Calculated properties

KZnB3O6 (P-1) was studied in r²SCAN, where its pressure shift rate of the highest-frequency vibrational mode equals 3.8 cm-1/GPa, its mode Grüneisen parameter γ of the highest optical phonon equals 0.08 and its B_0 equals 32 GPa.
Within r²SCAN, Sc3Cu4Si4 (Immm) is found to have a pressure shift rate of the highest-frequency vibrational mode of 4.2 cm-1/GPa, a mode Grüneisen parameter γ of the highest optical phonon of 1.32, a lowest mode Grüneisen parameter γ_i, excluding modes below 50 cm-1 of 1.3 and a B_0 of 128 GPa.
silicon carbide (SiC) (P3m1) was studied in r²SCAN, where its pressure shift rate of the highest-frequency vibrational mode equals 4.5 cm-1/GPa, its mode Grüneisen parameter γ of the highest optical phonon equals 1.08, its lowest mode Grüneisen parameter γ_i, excluding modes below 50 cm-1 equals -0.03 and its B_0 equals 228 GPa. As measured, SiC (phase not stated) has a bulk modulus of 214 GPa (polycrystal, ultrasonic).
CoAsO4 (I41md) was studied in r2SCAN+U, where its pressure shift rate of the highest-frequency vibrational mode equals 5.2 cm-1/GPa, its mode Grüneisen parameter γ of the highest optical phonon equals 1.46, its lowest mode Grüneisen parameter γ_i, excluding modes below 50 cm-1 equals -4.9 and its B_0 equals 242 GPa.
normal spinel magnesium orthostannate was studied in r²SCAN, where its pressure shift rate of the highest-frequency vibrational mode equals 5.9 cm-1/GPa, its mode Grüneisen parameter γ of the highest optical phonon equals 1.28, its lowest mode Grüneisen parameter γ_i, excluding modes below 50 cm-1 equals -0.55 and its B_0 equals 158 GPa.
Mg2Cd2TeSe3 (C2) was studied in r2SCAN+rVV10, where its pressure shift rate of the highest-frequency vibrational mode equals 9.5 cm-1/GPa, its mode Grüneisen parameter γ of the highest optical phonon equals 1.59, its lowest mode Grüneisen parameter γ_i, excluding modes below 50 cm-1 equals -1.1 and its B_0 equals 49 GPa.
Within r2SCAN+rVV10, BaSe3 (P-421m) is found to have a pressure shift rate of the highest-frequency vibrational mode of 1.2 cm-1/GPa, a mode Grüneisen parameter γ of the highest optical phonon of 0.17, a lowest mode Grüneisen parameter γ_i, excluding modes below 50 cm-1 of -0.02 and a B_0 of 36 GPa.
Within r²SCAN, CaCo2Ga3 (Cmcm) is found to have a pressure shift rate of the highest-frequency vibrational mode of 5.9 cm-1/GPa, a mode Grüneisen parameter γ of the highest optical phonon of 1.81, a lowest mode Grüneisen parameter γ_i, excluding modes below 50 cm-1 of 0.3 and a B_0 of 91 GPa.
delafossite silver nickelate (R-3m) was studied in r2SCAN+U, where its pressure shift rate of the highest-frequency vibrational mode equals 5.6 cm-1/GPa, its mode Grüneisen parameter γ of the highest optical phonon equals 1.40, its lowest mode Grüneisen parameter γ_i, excluding modes below 50 cm-1 equals -0.5 and its B_0 equals 147 GPa.
Within r²SCAN, Cu2GeSeS2 (Imm2) is found to have a pressure shift rate of the highest-frequency vibrational mode of 6.7 cm-1/GPa, a mode Grüneisen parameter γ of the highest optical phonon of 1.33, a lowest mode Grüneisen parameter γ_i, excluding modes below 50 cm-1 of -0.8 and a B_0 of 77 GPa.